Crystal, Space group, Theory, Result
SrCd2Sb2, P-3m1, r2SCAN+rVV10, root-mean-square displacement of strontium along the c axis at 298 K 0.114 Å; rms vibrational amplitude of strontium in a direction perpendicular to c at 298 K 0.120 Å; root-mean-square displacement of cadmium along the c axis at 298 K 0.136 Å; rms vibrational amplitude of cadmium in a direction perpendicular to c at 298 K 0.127 Å; root-mean-square displacement of antimony along the c axis at 298 K 0.113 Å; rms vibrational amplitude of antimony in a direction perpendicular to c at 298 K 0.112 Å
HgAsP, R3m, r2SCAN+rVV10, root-mean-square displacement of mercury along the c axis at 298 K 0.215 Å; rms vibrational amplitude of mercury in a direction perpendicular to c at 298 K 0.285 Å; root-mean-square displacement of arsenic along the c axis at 298 K 0.177 Å; rms vibrational amplitude of arsenic in a direction perpendicular to c at 298 K 0.101 Å; root-mean-square displacement of phosphorus along the c axis at 298 K 0.177 Å; rms vibrational amplitude of phosphorus in a direction perpendicular to c at 298 K 0.103 Å
K3Y(BO3)2, Pnnm, r2SCAN meta-GGA, B a-axis RMS displacement at 298 K 0.103 Å; b-axis RMS displacement of B at 298 K 0.086 Å; root-mean-square displacement of boron along the c axis at 298 K 0.079 Å; O a-axis RMS displacement at 298 K 0.160 Å; b-axis RMS displacement of O at 298 K 0.104 Å; root-mean-square displacement of oxygen along the c axis at 298 K 0.091 Å
CaBiGaB2O7, Cmm2, r2SCAN meta-GGA, O a-axis RMS displacement at 298 K 0.088 Å; b-axis RMS displacement of O at 298 K 0.080 Å; root-mean-square displacement of oxygen along the c axis at 298 K 0.075 Å
ScSnTaO6, P42nm, r2SCAN meta-GGA, root-mean-square displacement of scandium along the c axis at 298 K 0.057 Å; rms vibrational amplitude of scandium in a direction perpendicular to c at 298 K 0.071 Å; root-mean-square displacement of tin along the c axis at 298 K 0.050 Å; rms vibrational amplitude of tin in a direction perpendicular to c at 298 K 0.060 Å; root-mean-square displacement of tantalum along the c axis at 298 K 0.050 Å; rms vibrational amplitude of tantalum in a direction perpendicular to c at 298 K 0.060 Å
Sr4RhO6, R-3c, r2SCAN meta-GGA, root-mean-square displacement of strontium along the c axis at 298 K 0.076 Å; rms vibrational amplitude of strontium in a direction perpendicular to c at 298 K 0.081 Å; root-mean-square displacement of rhodium along the c axis at 298 K 0.056 Å; rms vibrational amplitude of rhodium in a direction perpendicular to c at 298 K 0.061 Å; root-mean-square displacement of oxygen along the c axis at 298 K 0.080 Å; rms vibrational amplitude of oxygen in a direction perpendicular to c at 298 K 0.087 Å
Gd3FeAlS7, P63, r2SCAN meta-GGA, root-mean-square displacement of gadolinium along the c axis at 298 K 0.095 Å; rms vibrational amplitude of gadolinium in a direction perpendicular to c at 298 K 0.095 Å; root-mean-square displacement of iron along the c axis at 298 K 0.095 Å; rms vibrational amplitude of iron in a direction perpendicular to c at 298 K 0.118 Å; root-mean-square displacement of aluminum along the c axis at 298 K 0.079 Å; rms vibrational amplitude of aluminum in a direction perpendicular to c at 298 K 0.094 Å
K2Zn2Be2Si3O11, Imma, r2SCAN meta-GGA, K a-axis RMS displacement at 298 K 0.120 Å; b-axis RMS displacement of K at 298 K 0.145 Å; root-mean-square displacement of potassium along the c axis at 298 K 0.106 Å; Zn a-axis RMS displacement at 298 K 0.077 Å; b-axis RMS displacement of Zn at 298 K 0.079 Å; root-mean-square displacement of zinc along the c axis at 298 K 0.099 Å
melilite Sr2CoSi2O7, -, r2SCAN+U, root-mean-square displacement of oxygen along the c axis at 298 K 0.088 Å; rms vibrational amplitude of oxygen in a direction perpendicular to c at 298 K 0.102 Å
AgNiFeF6, P-31c, r2SCAN+U, root-mean-square displacement of silver along the c axis at 298 K 0.112 Å; rms vibrational amplitude of silver in a direction perpendicular to c at 298 K 0.130 Å; root-mean-square displacement of nickel along the c axis at 298 K 0.129 Å; rms vibrational amplitude of nickel in a direction perpendicular to c at 298 K 0.096 Å; root-mean-square displacement of iron along the c axis at 298 K 0.128 Å; rms vibrational amplitude of iron in a direction perpendicular to c at 298 K 0.095 Å
BaMgSn, Pnma, r2SCAN meta-GGA, Sn a-axis RMS displacement at 298 K 0.105 Å; b-axis RMS displacement of Sn at 298 K 0.097 Å; root-mean-square displacement of tin along the c axis at 298 K 0.112 Å
ZrTiS6, Pm, r2SCAN+rVV10, Zr a-axis RMS displacement at 298 K 0.086 Å; b-axis RMS displacement of Zr at 298 K 0.064 Å; root-mean-square displacement of zirconium along the c axis at 298 K 0.085 Å; Ti a-axis RMS displacement at 298 K 0.095 Å; b-axis RMS displacement of Ti at 298 K 0.070 Å; root-mean-square displacement of titanium along the c axis at 298 K 0.086 Å
ScSbSe3, P21/m, r2SCAN+rVV10, Sc a-axis RMS displacement at 298 K 0.096 Å; b-axis RMS displacement of Sc at 298 K 0.091 Å; root-mean-square displacement of scandium along the c axis at 298 K 0.110 Å; Sb a-axis RMS displacement at 298 K 0.102 Å; b-axis RMS displacement of Sb at 298 K 0.098 Å; root-mean-square displacement of antimony along the c axis at 298 K 0.120 Å
HoPdZn, P-62m, r2SCAN meta-GGA, root-mean-square displacement of holmium along the c axis at 298 K 0.096 Å; rms vibrational amplitude of holmium in a direction perpendicular to c at 298 K 0.094 Å; root-mean-square displacement of palladium along the c axis at 298 K 0.113 Å; rms vibrational amplitude of palladium in a direction perpendicular to c at 298 K 0.099 Å; root-mean-square displacement of zinc along the c axis at 298 K 0.110 Å; rms vibrational amplitude of zinc in a direction perpendicular to c at 298 K 0.111 Å
BaNi2Al9, P6/mmm, r2SCAN meta-GGA, root-mean-square displacement of barium along the c axis at 298 K 0.085 Å; rms vibrational amplitude of barium in a direction perpendicular to c at 298 K 0.114 Å; root-mean-square displacement of nickel along the c axis at 298 K 0.072 Å; rms vibrational amplitude of nickel in a direction perpendicular to c at 298 K 0.069 Å; root-mean-square displacement of aluminum along the c axis at 298 K 0.087 Å; rms vibrational amplitude of aluminum in a direction perpendicular to c at 298 K 0.093 Å
Cs2CeBr4Cl2, C2/m, r2SCAN+rVV10, Cs a-axis RMS displacement at 298 K 0.170 Å; b-axis RMS displacement of Cs at 298 K 0.189 Å; root-mean-square displacement of cesium along the c axis at 298 K 0.181 Å; Ce a-axis RMS displacement at 298 K 0.128 Å; b-axis RMS displacement of Ce at 298 K 0.126 Å; root-mean-square displacement of cerium along the c axis at 298 K 0.148 Å